We ran r2SCAN on PdSrSi (space group #187) and found that its energy above hull is 104 meV/atom, its cohesive energy is 4.22 eV/atom, its states at Fermi level is 0.76 per eV per atom, its unenhanced Sommerfeld coefficient is 5.34 mJ/(mol K²) and its density is 5.22 g/cm³.
We ran r2SCAN on Zn2AuAg8 (space group #12) and found that its energy above hull is 21 meV/atom, its cohesive energy is 2.70 eV/atom, its states at Fermi level is 0.25 per eV per atom, its unenhanced Sommerfeld coefficient is 6.4 mJ/(mol K²), its density is 10.75 g/cm³ and its formation energy with spin-orbit coupling is -0.038 eV/atom.
When HgYbK2F6 (space group #5) is calculated with r2SCAN, the energy above hull is 181 meV/atom, the cohesive energy is 3.92 eV/atom, the states at Fermi level is 0.15 per eV per atom, the unenhanced Sommerfeld coefficient is 3.6 mJ/(mol K²), the density is 5.15 g/cm³ and the formation energy with spin-orbit coupling is -2.980 eV/atom.
When Ba2IrGa7 (space group P-4m2) is calculated with r2SCAN, the energy above hull is 89 meV/atom, the cohesive energy is 3.57 eV/atom, the states at Fermi level is 0.37 per eV per atom, the unenhanced Sommerfeld coefficient is 8.8 mJ/(mol K²), the density is 7.28 g/cm³ and the formation energy with spin-orbit coupling is -0.457 eV/atom.
We ran r2SCAN on V2Fe3Ru3 (space group R3m) and found that its energy above hull is 15 meV/atom, its cohesive energy is 5.46 eV/atom, its states at Fermi level is 0.22 per eV per atom, its unenhanced Sommerfeld coefficient is 4.16 mJ/(mol K²) and its density is 9.17 g/cm³.
We ran r2SCAN on Ca12Ag6Ga (space group Im-3) and found that its energy above hull is 66 meV/atom, its cohesive energy is 2.59 eV/atom, its states at Fermi level is 0.78 per eV per atom, its unenhanced Sommerfeld coefficient is 34.8 mJ/(mol K²) and its density is 3.47 g/cm³.
We ran r2SCAN on TbOsB2 (space group Pnma) (remark: 4f levels left out) and found that its energy above hull is 0.0 meV/atom, its states at Fermi level is 0.38 per eV per atom, its unenhanced Sommerfeld coefficient is 3.56 mJ/(mol K²), its density is 12.32 g/cm³ and its formation energy with spin-orbit coupling is -0.625 eV/atom.
When Ta4C2SbAs (space group #187) is calculated with r2SCAN, the energy above hull is 93 meV/atom, the cohesive energy is 7.07 eV/atom, the states at Fermi level is 0.43 per eV per atom, the unenhanced Sommerfeld coefficient is 8.08 mJ/(mol K²), the density is 13.09 g/cm³ and the formation energy with spin-orbit coupling is -0.507 eV/atom.
When Li4Gd3Pb4 (space group Immm) is calculated with r2SCAN, the energy above hull is 0.0 meV/atom, the cohesive energy is 3.28 eV/atom, the states at Fermi level is 0.22 per eV per atom, the unenhanced Sommerfeld coefficient is 5.8 mJ/(mol K²), the density is 8.49 g/cm³ and the formation energy with spin-orbit coupling is -0.619 eV/atom.
When In3ZnBa4 (space group #123) is calculated with r2SCAN, the energy above hull is 63 meV/atom, the cohesive energy is 2.53 eV/atom, the states at Fermi level is 0.76 per eV per atom, the unenhanced Sommerfeld coefficient is 14.32 mJ/(mol K²) and the density is 5.29 g/cm³.
When ZnRhPr (space group #62) is calculated with r2SCAN, the energy above hull is 0.0 meV/atom, the states at Fermi level is 0.47 per eV per atom, the unenhanced Sommerfeld coefficient is 3.36 mJ/(mol K²) and the density is 8.46 g/cm³.
When Bi-2201 (CuBi2Sr2O6) (space group #66) is calculated with r2SCAN+rVV10, the energy above hull is 44 meV/atom, the cohesive energy is 4.64 eV/atom, the states at Fermi level is 0.13 per eV per atom, the unenhanced Sommerfeld coefficient is 3.4 mJ/(mol K²), the density is 7.28 g/cm³ and the formation energy with spin-orbit coupling is -1.832 eV/atom. When CuBi2Sr2O6 (Bi2201) is measured, the density is 7.05 g/cm³ (maximum density of ceramics, approximate). When CuBi2Sr2O6 (phase not stated) is measured, the Sommerfeld coefficient is 10 mJ/(mol K²) (single crystal, normal state in 5 T field, approximate, oxygen content 6+y).